Computed values

- Sr2La2TaNbV2O12 (Pc): r2SCAN+U shear modulus G 79 GPa, Young's modulus 203 GPa
- BaLuCuFeO5 (P4mm): r2SCAN+U shear modulus G 63.2 GPa, Young's modulus 161 GPa, Poisson's ratio ν 0.28, mass density 7.43 g/cm3, incompressibility K 97.9 GPa, universal anisotropy factor AU 1.7
- La3Ru2In3 (C2/m): r2SCAN shear modulus G 31.0 GPa, Young's modulus 80.6 GPa, Poisson's ratio ν 0.30, mass density 7.74 g/cm3, incompressibility K 66.7 GPa, universal anisotropy factor AU 1.1
- barium trisulfide (Aea2): r2SCAN+rVV10 shear modulus G 7.4 GPa, Young's modulus 20.5 GPa, Poisson's ratio ν 0.39, mass density 3.49 g/cm3, incompressibility K 30.8 GPa, universal anisotropy factor AU 5.1; vs experiment: BaS3 (P-421m): density = 3.94 g/cm³ (single crystal, X-ray density, X-ray diffraction)